crystal; space group; functional; density of electronic states at εF [per eV per atom]
SrPtSn2; Cmcm; DFT-r2SCAN; 0.40
HfVB4; Immm; DFT-r2SCAN; 0.26
Ni4RhPt; P4/mmm; DFT-r2SCAN; 1.18
Sr2Zn2Si3; Cmcm; DFT-r2SCAN; 0.23
Zr4FeCoAs2; Pm; DFT-r2SCAN; 0.54
CsZnSbTe3; Cmcm; r2SCAN+rVV10; 0.032
Ca2Rh5GaB2; P4/mbm; DFT-r2SCAN; 0.28
V4C3; R-3m; DFT-r2SCAN; 0.42